Simulation summary

Crystal & Space group & Functional & Energy above hull (E_hull) [meV/atom] & E_coh per atom [eV atom⁻¹] & DOS(E_F) [per eV per atom] & γ_band [mJ/(mol K²)] & Volumetric mass density [g/cm³] \\
\hline
Sc4Rh2CuIn & R-3m & r2SCAN meta-GGA & 85 & 4.83 & 0.55 & 10.40 & 6.48 \\